DFT results

[r²SCAN+U] Li4Mn2Ti3V3O16 (space group P1): formation energy per atom = -2.66 eV atom⁻¹
[r²SCAN + SOC] Co2Ni5Ir (space group Immm, No. 71): magnetic hardness parameter κ = 2.17, theoretical maximum energy product = 217 kJ/m³, spin magnetization μ₀M = 1.04 T
[MACE-MPA-0 (machine-learned potential)] MnFeNiGa (space group F-43m, No. 216), at p = 2.5 GPa: lowest q = 0 optical phonon frequency ν_opt (minus sign if imaginary) = 212.6 cm⁻¹
[r²SCAN+rVV10] KCl(110) on AgGaTe2(110): work of separation = 0.393 J m-2, minimum distance across the interface d_min = 2.46 Å, interfacial dipole shift = -1.64 eV
[r²SCAN+rVV10 with HSE06 band edges] Rb2CuTaSe4 (space group Fddd, No. 70), V_Cu (remark: further charges may be stable): (0/1−) defect level above the top of the valence band = 0.65 eV, (0/1−) defect level below the bottom of the conduction band = 2.26 eV
[r2SCAN] GeSi6Se12S2 (space group I-4): average volume per atom = 44.2 Å³ per atom
[HSE06] SrCa2Zn2Ga2 (space group R-3m, No. 166), neutral Ga_i, pure-element reservoirs, 28-atom supercell (remark: doubtful: it includes the strain energy of another functional's geometry): formation enthalpy = -0.13 eV
[HSE06] Ba2Ir3SbO12 (space group C2): calculated Eg^dir = 1.37 eV
[r2SCAN] Zr5InSb3 (space group P63/mcm): volume-normalised absorption cross-section of a small spherical particle in water over 400–700 nm = 16 μm²/μm³, volume-normalised absorption cross-section of a small spherical particle in water over 700–1350 nm = 4.8 μm²/μm³
[HSE06] YGaF6 (space group Fm-3m), (001) surface, 4.1 Å film: mean NN distance = 1.916 Å, film thickness t from the outermost nuclear positions = 3.536 Å, separation of the closest pair of atoms = 1.768 Å
[r2SCAN] Ta3AsSe3 (space group P6_3/m, No. 176): Fermi-level density of states g(EF) in the presence of SOC = 0.31 per eV per atom
[HSE06 + SOC] D024 HfPd3 (space group P6_3/mmc, No. 194), positive charge carriers (holes): maximum S²σ/τ at 300 K = 0.068 ×10¹⁰ W/(m K² s), maximum S²σ/τ at 600 K = 0.19 ×10¹⁰ W/(m K² s), maximum S²σ/τ at 900 K = 0.60 ×10¹⁰ W/(m K² s)
[evGW0@PBEsol] Si2N2O (space group Cmc2_1, No. 36), (100) plane strained biaxially by -0.8%: calculated bandgap = 7.35 eV
[r2SCAN] LaFeCo3B (space group P6/mmm): interband imaginary permittivity ε″ at 0.5 eV = 70, interband imaginary permittivity ε″ at 0.75 eV = 38, interband imaginary permittivity ε″ at 1 eV = 32, interband imaginary permittivity ε″ at 1.25 eV = 29, interband imaginary permittivity ε″ at 1.5 eV = 26, interband imaginary permittivity ε″ at 2 eV = 25
[r2SCAN] CuSeO4 (space group Pnma), at 600 K: intragranular κ_lat along the a axis (grain size 100 nm) = 1.5 W m⁻¹ K⁻¹, lattice thermal conductivity along the b axis within a single 100 nm grain = 1.4 W m⁻¹ K⁻¹, κL ∥ c (within one 100 nm grain) = 1.2 W m⁻¹ K⁻¹
[HSE06] pyrochlore Sn2Ta2O7: calculated bandgap = 2.35 eV
[r²SCAN + SOC] C14H10CdN6S2 (space group P-1, No. 2), positive charge carriers (holes): S (300 K, doping 1e+18 cm⁻³) = 580 μV/K, S (300 K, doping 1e+19 cm⁻³) = 383 μV/K, S (300 K, doping 1e+20 cm⁻³) = 198 μV/K, S (300 K, doping 1e+21 cm⁻³) = 62 μV/K
[r2SCAN] Zr8Fe2Zn (space group C2/m, No. 12) (remark: metallic, and in good metals electrons carry most of the heat): B/G ratio = 2.75, longitudinal elastic wave velocity (vl) = 4.46 km/s, transverse sound velocity = 2.21 km/s, average elastic wave velocity vm = 2.48 km/s, θ_Debye = 272 K, minimum lattice thermal conductivity = 0.67 W m⁻¹ K⁻¹
[Boltzmann equation in r²SCAN+U] CoFeO(PO4) (space group Pnma, No. 62) (remark: without scattering by spins): κ_lat anisotropy ratio (max/min) at 300 K from BTE calculations using r2SCAN with a Hubbard U correction = 1.80, minimum over directions of the lattice thermal conductivity κl at 300 K from Boltzmann transport using r2SCAN with a Hubbard U correction = 2.80 W m⁻¹ K⁻¹, κl,avg at T = 300 K from r²SCAN+U = 3.60 W m⁻¹ K⁻¹
[r²SCAN+rVV10] Ba2CrThTe7 (space group Pnma, No. 62): Cr spin moment magnitude (with SOC) = 3.11 μB
[r2SCAN] LaCu3Ni4O12(110) (space group Im-3, No. 204): E_surf = 1.31 J m-2
[r2SCAN] Ag2SnSe3 (space group Cmc2_1, No. 36): formation energy per atom = -0.29 eV atom⁻¹
[HSE06] C3H4F3NO (space group P2_1/c, No. 14): calculated Eg^dir = 6.74 eV, calculated band gap in the presence of spin-orbit coupling = 6.74 eV
[r2SCAN] Dy3BeCrS7 (space group P63): magnitude of CQ(Cr) = 3.87 MHz, highest NQR transition frequency for Cr = 1.94 MHz
[BEEF-vdW] MgNiCuSn (space group F-43m, No. 216): lowest q = 0 optical phonon frequency ν_opt (minus sign if imaginary) = 104.2 cm⁻¹
[r2SCAN] RbPbVO5 (space group C2/c): Bader volume averaged over Rb sites = 23.6 Å^3, Bader volume averaged over Pb sites = 14.4 Å^3, Bader volume averaged over V sites = 7.7 Å^3, Bader volume averaged over O sites = 16.2 Å^3
[r2SCAN] LaIr4Si2 (space group P4_2/mnm, No. 136), 193Ir nuclear gamma resonance (NGR) spectrum: Ir isomer shift δ (vs. Ir metal) = -0.15 mm/s
[r²SCAN+rVV10] C12H14CdI2N2 (space group C2/c): energy above hull (E_hull) = 132 meV/atom, cohesive energy (E_coh) = 4.62 eV atom⁻¹, mass per unit volume = 2.46 g/cm3, formation energy with SOC = -0.137 eV atom⁻¹
[r²SCAN shifted to the HSE06 gap] La3MnFeS7 (space group P6_3, No. 173): long-wavelength limit of the optical refractive index n∞ = 2.57, high-frequency dielectric constant = 6.63, refractive index at 589 nm = 2.81, Δn (long-wavelength limit) = 0.009, birefringence at a wavelength of 589 nm = 0.039, threshold energy for direct absorption of 1 per micrometer = 2.37 eV
[r²SCAN+D3(BJ)] Bi2Ge3O9 (space group P63/m), -3.6% biaxial strain in the (11-20) plane, other dimensions held: calculated minimum direct band gap = 3.618 eV
[r²SCAN with HSE06 band edges] AlTc gate electrode on a-Al2O3 (remark: a learned potential made the glass; doubtful): p-SBH = 4.41 eV
[r2SCAN] CaPt2In5 (space group Immm, No. 71): interband imaginary permittivity ε″ at 3 eV = 12, interband imaginary permittivity ε″ at 5 eV = 5.0